SrLaPd4Sn2 [P-6m2] / r2SCAN / average QTAIM charge of Sr: 1.42 e / average QTAIM charge of La: 1.62 e / average QTAIM charge of Pd: -0.81 e / average QTAIM charge of Sn: 0.09 e
V2CSe2 [R-3m] / r2SCAN+rVV10 / average QTAIM charge of V: 1.46 e / average QTAIM charge of C: -1.76 e / average QTAIM charge of Se: -0.58 e
HPSrTc [P4/nmm, No. 129] / r2SCAN / average QTAIM charge of Sr: 1.46 e / average QTAIM charge of Tc: 0.24 e / average QTAIM charge of P: -0.96 e / average QTAIM charge of H: -0.74 e
Au2NiPd6 [C2/m, No. 12] / r2SCAN / average QTAIM charge of Ni: 0.47 e / average QTAIM charge of Pd: -0.04 e / average QTAIM charge of Au: -0.12 e